HSE06 + spin-orbit coupling run on SrGeSe2 in Pmc21, electrons finished: (S²σ/τ)_max at T = 600 K subject to abs(S) ≥ 100 μV/K = 7.7 ×10¹⁰ W/(m K² s), (S²σ/τ)_max at T = 900 K subject to abs(S) ≥ 100 μV/K = 16 ×10¹⁰ W/(m K² s)
HSE06 + spin-orbit coupling run on HgCdTe2 in Cm, electrons finished: maximum power factor per unit relaxation time (PF/τ) at 300 K = 0.80 ×10¹⁰ W/(m K² s), maximum power factor per unit relaxation time (PF/τ) at 600 K = 2.3 ×10¹⁰ W/(m K² s), maximum power factor per unit relaxation time (PF/τ) at 900 K = 4.2 ×10¹⁰ W/(m K² s)
HSE06 + spin-orbit coupling run on TaSeO5 in P1, holes (remark: The holes are so heavy that they may hop rather than move in bands, which the calculation assumes) finished: maximum power factor per unit relaxation time (PF/τ) at 300 K = 7.3 ×10¹⁰ W/(m K² s), maximum power factor per unit relaxation time (PF/τ) at 600 K = 7.8 ×10¹⁰ W/(m K² s), maximum power factor per unit relaxation time (PF/τ) at 900 K = 7.4 ×10¹⁰ W/(m K² s)
HSE06 run on Ba2SmSbO6 in Fm-3m, electrons finished: (S²σ/τ)_max at T = 300 K subject to abs(S) ≥ 100 μV/K = 2.5 ×10¹⁰ W/(m K² s), (S²σ/τ)_max at T = 600 K subject to abs(S) ≥ 100 μV/K = 24 ×10¹⁰ W/(m K² s)
HSE06 + spin-orbit coupling run on CaZnSi3O8 in P-1, holes (remark: The holes are so heavy that they may hop rather than move in bands, which the calculation assumes) finished: maximum power factor per unit relaxation time (PF/τ) at 300 K = 9.0 ×10¹⁰ W/(m K² s), maximum power factor per unit relaxation time (PF/τ) at 600 K = 11 ×10¹⁰ W/(m K² s), maximum power factor per unit relaxation time (PF/τ) at 900 K = 9.6 ×10¹⁰ W/(m K² s)
r²SCAN + spin-orbit coupling run on TaO2 in I41/a, holes (remark: The undoped crystal's own electrons and holes change the coefficient by 10 μV/K or more up to 10¹⁸ per cm³ at 300 K, up to 10²⁰ at 600 K and up to 10²⁰ at 900 K, and the second set's often at heavier doping and lower temperature too. Those values, of which some even have their sign reversed, hang on the gap, and on giving electrons and holes the same relaxation time. r2SCAN usually makes a gap too narrow. HSE06 gives these bands a gap of 1.07 eV) finished: maximum power factor per unit relaxation time (PF/τ) at 300 K = 12 ×10¹⁰ W/(m K² s), maximum power factor per unit relaxation time (PF/τ) at 600 K = 21 ×10¹⁰ W/(m K² s), maximum power factor per unit relaxation time (PF/τ) at 900 K = 26 ×10¹⁰ W/(m K² s)
HSE06 + spin-orbit coupling run on Cd3BeS4 in I-42m, electrons finished: maximum power factor per unit relaxation time (PF/τ) at 300 K = 1.9 ×10¹⁰ W/(m K² s), maximum power factor per unit relaxation time (PF/τ) at 600 K = 5.1 ×10¹⁰ W/(m K² s), maximum power factor per unit relaxation time (PF/τ) at 900 K = 9.1 ×10¹⁰ W/(m K² s)
r²SCAN + spin-orbit coupling run on dolomite-type SrSn(BO3)2, electrons finished: maximum power factor per unit relaxation time (PF/τ) at 300 K = 3.5 ×10¹⁰ W/(m K² s), maximum power factor per unit relaxation time (PF/τ) at 600 K = 9.8 ×10¹⁰ W/(m K² s), maximum power factor per unit relaxation time (PF/τ) at 900 K = 18 ×10¹⁰ W/(m K² s)
r²SCAN + spin-orbit coupling run on MgBeSi2As4 in I-4, electrons finished: maximum power factor per unit relaxation time (PF/τ) at 300 K = 11 ×10¹⁰ W/(m K² s), maximum power factor per unit relaxation time (PF/τ) at 600 K = 40 ×10¹⁰ W/(m K² s), maximum power factor per unit relaxation time (PF/τ) at 900 K = 78 ×10¹⁰ W/(m K² s)
r²SCAN + spin-orbit coupling run on CdZnO2 in P-4m2, holes (remark: The undoped crystal's own electrons and holes change the coefficient by 10 μV/K or more up to 10¹⁹ per cm³ at 600 K and up to 10²⁰ at 900 K, and the second set's often at heavier doping and lower temperature too. Those values, of which some even have their sign reversed, hang on the gap, and on giving electrons and holes the same relaxation time. r2SCAN usually makes a gap too narrow. HSE06 gives these bands a gap of 1.44 eV) finished: maximum power factor per unit relaxation time (PF/τ) at 300 K = 14 ×10¹⁰ W/(m K² s), maximum power factor per unit relaxation time (PF/τ) at 600 K = 45 ×10¹⁰ W/(m K² s), maximum power factor per unit relaxation time (PF/τ) at 900 K = 75 ×10¹⁰ W/(m K² s)
HSE06 + spin-orbit coupling run on CuAu-ordered CuAlSe2, electrons finished: maximum power factor per unit relaxation time (PF/τ) at 300 K = 2.6 ×10¹⁰ W/(m K² s), maximum power factor per unit relaxation time (PF/τ) at 600 K = 11 ×10¹⁰ W/(m K² s), maximum power factor per unit relaxation time (PF/τ) at 900 K = 29 ×10¹⁰ W/(m K² s)
r²SCAN + spin-orbit coupling run on Ca2MgO3 in P-3m1, electrons finished: maximum power factor per unit relaxation time (PF/τ) at 300 K = 13 ×10¹⁰ W/(m K² s), maximum power factor per unit relaxation time (PF/τ) at 600 K = 34 ×10¹⁰ W/(m K² s), maximum power factor per unit relaxation time (PF/τ) at 900 K = 59 ×10¹⁰ W/(m K² s)
r²SCAN + spin-orbit coupling run on BaZnOTe in P63mc, electrons finished: (S²σ/τ)_max at T = 300 K subject to abs(S) ≥ 100 μV/K = 5.8 ×10¹⁰ W/(m K² s), (S²σ/τ)_max at T = 600 K subject to abs(S) ≥ 100 μV/K = 32 ×10¹⁰ W/(m K² s)
r²SCAN + spin-orbit coupling run on LuTe3 in Cmcm, electrons (remark: The undoped crystal's own electrons and holes change the coefficient by 10 μV/K or more up to 10²¹ per cm³ at 300 K, up to 10²¹ at 600 K and up to 10²¹ at 900 K, and the second set's often at heavier doping and lower temperature too. Those values hang on the overlap, and on giving electrons and holes the same relaxation time. r2SCAN can close a real gap) finished: maximum power factor per unit relaxation time (PF/τ) at 600 K = 3.4 ×10¹⁰ W/(m K² s), maximum power factor per unit relaxation time (PF/τ) at 900 K = 7.2 ×10¹⁰ W/(m K² s)
r²SCAN + spin-orbit coupling run on Ba2LaTaO6 in P21/c, electrons finished: (S²σ/τ)_max at T = 300 K subject to abs(S) ≥ 100 μV/K = 14 ×10¹⁰ W/(m K² s)
r²SCAN + spin-orbit coupling run on WC-type ZrTe, holes (remark: The undoped crystal's own electrons and holes change the coefficient by 10 μV/K or more up to 10²⁰ per cm³ at 300 K, up to 10²⁰ at 600 K and up to 10²¹ at 900 K, and the second set's often at heavier doping and lower temperature too. Those values hang on the overlap, and on giving electrons and holes the same relaxation time. r2SCAN can close a real gap. HSE06 gives these bands no gap) finished: maximum power factor per unit relaxation time (PF/τ) at 300 K = 5.8 ×10¹⁰ W/(m K² s), maximum power factor per unit relaxation time (PF/τ) at 600 K = 17 ×10¹⁰ W/(m K² s), maximum power factor per unit relaxation time (PF/τ) at 900 K = 30 ×10¹⁰ W/(m K² s)
HSE06 + spin-orbit coupling run on CuMo2SbO8 in C2/c, holes (remark: The holes are so heavy that they may hop rather than move in bands, which the calculation assumes) finished: maximum power factor per unit relaxation time (PF/τ) at 300 K = 3.9 ×10¹⁰ W/(m K² s), maximum power factor per unit relaxation time (PF/τ) at 600 K = 3.4 ×10¹⁰ W/(m K² s), maximum power factor per unit relaxation time (PF/τ) at 900 K = 2.7 ×10¹⁰ W/(m K² s)
r²SCAN + spin-orbit coupling run on Ba2YInS5 in Cmc21, electrons finished: maximum power factor per unit relaxation time (PF/τ) at 300 K = 3.1 ×10¹⁰ W/(m K² s), maximum power factor per unit relaxation time (PF/τ) at 600 K = 11 ×10¹⁰ W/(m K² s), maximum power factor per unit relaxation time (PF/τ) at 900 K = 20 ×10¹⁰ W/(m K² s)
r²SCAN + spin-orbit coupling run on SrCaF4 in R-3m, electrons finished: maximum power factor per unit relaxation time (PF/τ) at 300 K = 3.1 ×10¹⁰ W/(m K² s), maximum power factor per unit relaxation time (PF/τ) at 600 K = 8.6 ×10¹⁰ W/(m K² s), maximum power factor per unit relaxation time (PF/τ) at 900 K = 15 ×10¹⁰ W/(m K² s)
r²SCAN + spin-orbit coupling run on CdP4 in P21/c, holes (remark: The undoped crystal's own electrons and holes change the coefficient by 10 μV/K or more up to 10¹⁹ per cm³ at 900 K, and the second set's often at heavier doping and lower temperature too. Those values hang on the gap, and on giving electrons and holes the same relaxation time. r2SCAN usually makes a gap too narrow. HSE06 gives these bands a gap of 1.03 eV) finished: maximum power factor per unit relaxation time (PF/τ) at 300 K = 12 ×10¹⁰ W/(m K² s), maximum power factor per unit relaxation time (PF/τ) at 600 K = 34 ×10¹⁰ W/(m K² s), maximum power factor per unit relaxation time (PF/τ) at 900 K = 56 ×10¹⁰ W/(m K² s)
HSE06 + spin-orbit coupling run on PbCN2 in Pnma, electrons finished: maximum power factor per unit relaxation time (PF/τ) at 300 K = 6.9 ×10¹⁰ W/(m K² s), maximum power factor per unit relaxation time (PF/τ) at 600 K = 17 ×10¹⁰ W/(m K² s), maximum power factor per unit relaxation time (PF/τ) at 900 K = 27 ×10¹⁰ W/(m K² s)
r²SCAN + spin-orbit coupling run on IrF3 in R-3c, electrons (remark: The undoped crystal's own electrons and holes change the coefficient by 10 μV/K or more up to 10¹⁸ per cm³ at 900 K, and the second set's often at heavier doping and lower temperature too. Those values hang on the gap, and on giving electrons and holes the same relaxation time. r2SCAN usually makes a gap too narrow. HSE06 gives these bands a gap of 3.11 eV) finished: maximum power factor per unit relaxation time (PF/τ) at 300 K = 36 ×10¹⁰ W/(m K² s), maximum power factor per unit relaxation time (PF/τ) at 600 K = 56 ×10¹⁰ W/(m K² s), maximum power factor per unit relaxation time (PF/τ) at 900 K = 66 ×10¹⁰ W/(m K² s)
r²SCAN + spin-orbit coupling run on WO(P2O7) in Pnma, electrons finished: maximum power factor per unit relaxation time (PF/τ) at 300 K = 31 ×10¹⁰ W/(m K² s), maximum power factor per unit relaxation time (PF/τ) at 600 K = 44 ×10¹⁰ W/(m K² s), maximum power factor per unit relaxation time (PF/τ) at 900 K = 50 ×10¹⁰ W/(m K² s)
HSE06 + spin-orbit coupling run on Cu2ZnSnS4 in Pmn21, electrons finished: (S²σ/τ)_max at T = 600 K subject to abs(S) ≥ 100 μV/K = 4.6 ×10¹⁰ W/(m K² s), (S²σ/τ)_max at T = 900 K subject to abs(S) ≥ 100 μV/K = 9.3 ×10¹⁰ W/(m K² s)
HSE06 + spin-orbit coupling run on CaGa2TeO6 in C2/c, holes finished: maximum power factor per unit relaxation time (PF/τ) at 300 K = 17 ×10¹⁰ W/(m K² s), maximum power factor per unit relaxation time (PF/τ) at 600 K = 23 ×10¹⁰ W/(m K² s), maximum power factor per unit relaxation time (PF/τ) at 900 K = 21 ×10¹⁰ W/(m K² s)
r²SCAN + spin-orbit coupling run on HfTi2Ni3PdAs4 in Pm, electrons (remark: The undoped crystal's own electrons and holes change the coefficient by 10 μV/K or more up to 10²¹ per cm³ at 300 K, up to 10²¹ at 600 K and up to 10²¹ at 900 K, and the second set's often at heavier doping and lower temperature too. Those values hang on the overlap, and on giving electrons and holes the same relaxation time. r2SCAN can close a real gap. HSE06 gives these bands no gap) finished: maximum power factor per unit relaxation time (PF/τ) at 300 K = 9.1 ×10¹⁰ W/(m K² s), maximum power factor per unit relaxation time (PF/τ) at 600 K = 8.5 ×10¹⁰ W/(m K² s), maximum power factor per unit relaxation time (PF/τ) at 900 K = 3.6 ×10¹⁰ W/(m K² s)
HSE06 + spin-orbit coupling run on CaInNbO5 in C2/c, holes finished: maximum power factor per unit relaxation time (PF/τ) at 300 K = 13 ×10¹⁰ W/(m K² s), maximum power factor per unit relaxation time (PF/τ) at 600 K = 19 ×10¹⁰ W/(m K² s), maximum power factor per unit relaxation time (PF/τ) at 900 K = 21 ×10¹⁰ W/(m K² s)
HSE06 + spin-orbit coupling run on Ca3GaN3 in P63/m, electrons finished: maximum power factor per unit relaxation time (PF/τ) at 300 K = 2.1 ×10¹⁰ W/(m K² s), maximum power factor per unit relaxation time (PF/τ) at 600 K = 5.9 ×10¹⁰ W/(m K² s), maximum power factor per unit relaxation time (PF/τ) at 900 K = 10 ×10¹⁰ W/(m K² s)
r²SCAN + spin-orbit coupling run on CaHI in P4/nmm, holes finished: (S²σ/τ)_max at T = 600 K subject to abs(S) ≥ 100 μV/K = 14 ×10¹⁰ W/(m K² s)
r²SCAN + spin-orbit coupling run on Mg3TeO6 in R-3, holes (remark: The holes are so heavy that they may hop rather than move in bands, which the calculation assumes) finished: maximum power factor per unit relaxation time (PF/τ) at 300 K = 14 ×10¹⁰ W/(m K² s), maximum power factor per unit relaxation time (PF/τ) at 600 K = 18 ×10¹⁰ W/(m K² s), maximum power factor per unit relaxation time (PF/τ) at 900 K = 19 ×10¹⁰ W/(m K² s)
HSE06 + spin-orbit coupling run on orthorhombic perovskite BiInO3 in Pna21, electrons finished: maximum power factor per unit relaxation time (PF/τ) at 300 K = 13 ×10¹⁰ W/(m K² s), maximum power factor per unit relaxation time (PF/τ) at 600 K = 23 ×10¹⁰ W/(m K² s), maximum power factor per unit relaxation time (PF/τ) at 900 K = 27 ×10¹⁰ W/(m K² s)
r²SCAN + spin-orbit coupling run on C3H10CaCl2N2O4 in P-1, holes (remark: The holes are so heavy that they may hop rather than move in bands, which the calculation assumes) finished: maximum power factor per unit relaxation time (PF/τ) at 300 K = 4.8 ×10¹⁰ W/(m K² s)